Simulation summary

- amorphous silicon strontium oxide (Si0.7Sr0.3O1.7): r2SCAN+rVV10 (remark: a learned potential made the glass) density 3.057 g/cm³, Young's modulus 63.014 GPa, mean coordination of the cations 4.785, mean bond length 2.023 Å, formation energy -3.110 eV/atom
- manganese indium oxide Mn2In2O7 (Fd-3m): r2SCAN+U density 6.50 g/cm³, energy above competing phases -26 meV/atom
- K2 O9 Si4 (P-1): r²SCAN density 2.35 g/cm³, energy above competing phases -4 meV/atom, cohesive energy 5.92 eV/atom [experimental value: K2 O9 Si4 (phase not stated): density 2.335 g/cm³]
- chromium rhenium oxide CrReO4 (C2/m): r2SCAN+rVV10 density 8.24 g/cm³, energy above competing phases -13 meV/atom, cohesive energy 5.92 eV/atom, states at Fermi level 0.10 per eV per atom
- N7 O14 Ti15 (R3): r²SCAN density 4.23 g/cm³, cohesive energy 6.63 eV/atom, states at Fermi level 0.291 per eV per atom
- Mn3CoPt4 (C2/m): GGA-PBEsol (remark: not the ground state) density 15.15 g/cm³, mean distance to the nearest neighbour 2.619 Å, lattice constant a 8.325 Å, lattice constant b 3.860 Å, lattice constant c 7.764 Å, β of the conventional cell 118.1 °
- F1 Hf1 N1 (R-3m): r²SCAN density 10.23 g/cm³, energy above competing phases 50 meV/atom, cohesive energy 6.84 eV/atom
- lanthanum copper carbide La2CuC (Immm): GGA-PBEsol density 6.054 g/cm³, mean distance to the nearest neighbour 2.218 Å, lattice constant a 3.640 Å, lattice constant b 3.815 Å, lattice constant c 13.96 Å, mean distance from the Cu site to its 2 nearest neighbours 1.908 Å
- lead niobium oxide Pb2Nb2O7 (C2/m): r²SCAN density 7.064 g/cm³, mean distance to the nearest neighbour 1.941 Å, lattice constant a 8.059 Å, lattice constant b 7.573 Å, lattice constant c 5.509 Å, β of the conventional cell 95.23 °
- a-S-As (26 at.% As, balance S): r2SCAN+rVV10 (remark: a learned potential made the glass) density 2.709 g/cm³, Young's modulus 13.121 GPa, mean coordination 2.260, mean bond length 2.216 Å, formation energy -0.002 eV/atom
- tungsten molybdenum rhenium silicide W6MoReSi16 (Pmma): r²SCAN density 9.51 g/cm³, energy above competing phases 16 meV/atom, cohesive energy 5.98 eV/atom, states at Fermi level 0.14 per eV per atom
- amorphous In68Sn32 oxide: r2SCAN+rVV10 (remark: a learned potential made the glass) density 6.753 g/cm³, Young's modulus 110.516 GPa, mean coordination of the cations 5.695, mean bond length 2.130 Å, formation energy -1.765 eV/atom
- a-(Zr0.38Hf0.37Ti0.25)O2: r2SCAN+rVV10 (remark: a learned potential made the glass) density 6.658 g/cm³, Young's modulus 131.551 GPa, mean coordination of the cations 6.290, mean bond length 2.079 Å, formation energy -3.600 eV/atom
- As1 Cd1 Cs2 Mg1 P1 (I2_12_12_1): HSE density 4.543 g/cm³, mean distance to the nearest neighbour 3.001 Å, lattice constant a 6.478 Å, lattice constant b 6.482 Å, lattice constant c 17.70 Å, mean distance from P to its 4 nearest neighbours 2.690 Å
- Ag1 Ca1 O4 P1 (I-4): GGA-PBEsol density 3.538 g/cm³, mean distance to the nearest neighbour 1.761 Å, lattice constant a 5.406 Å, lattice constant c 7.801 Å, mean distance from the P site to its 4 nearest neighbours 1.553 Å
- As1 Ga2 P1 (P-4m2), 4 + 4 superlattice: r²SCAN density 4.746 g/cm³, mean distance to the nearest neighbour 2.403 Å, lattice constant a 3.931 Å, lattice constant c 22.22 Å, mean distance from P to its 4 nearest neighbours 2.379 Å, mean distance from As to its 4 nearest neighbours 2.435 Å